Computed values

With HSE06+D3, we obtain for triclinic C₄H₈N₂O₂Se (No. 2) ((010) biaxial strain, ε = -1%) a longest Se bond length in the first coordination shell of 1.931 Å and an out-of-plane strain normal to (010) of 1.351 %.